Calculated properties

* C9H7BrN2O4 [P21, no. 4]: r2SCAN+rVV10 C44 4.2 GPa, C55 8.7 GPa, C66 5.7 GPa, C15 -1.5 GPa, C25 4.0 GPa, C35 4.0 GPa
* GaGeAs [Pmn21, no. 31]: r2SCAN+rVV10 ρ_calc 5.32 g/cm^3, signed distance to the hull of all other phases (positive above) 26 meV atom⁻¹, E_coh 3.65 eV atom⁻¹
* TaMoC2 [R3m, no. 160]: BEEF-vdW (remark: doubtful: it includes the strain energy of another functional's geometry) formation energy per atom -0.28 eV atom⁻¹
* TaMoFe4 [P-3m1, no. 164]: r2SCAN meta-GGA magnetization M 1.59 μB/atom
* SnSi5N8 [F-43m]: GLLB-SC (remark: doubtful) hole eff. mass (directional harmonic avg.) 1.025 mₑ
* Hf2N2Se [P63/mmc, no. 194], H_{i} center, at the chemical potential limit most favorable to the defect: r2SCAN with HSE06 band edges formation energy (charge +1, Fermi level at VBM) 0.68 eV, formation energy (charge -1, Fermi level at VBM) 2.59 eV
* BaCu4As2 [Cmmm, no. 65], biaxially strained by -1.2% in the (100) plane: r2SCAN meta-GGA lowest zone-center optical phonon frequency (negative if imaginary) 28.68 cm⁻¹
* La4AuTe3 [Cmmm, no. 65]: r2SCAN+rVV10 C11 92.2 GPa, C12 23.4 GPa, C13 64.1 GPa, C22 130 GPa, C23 20.8 GPa, C33 91.8 GPa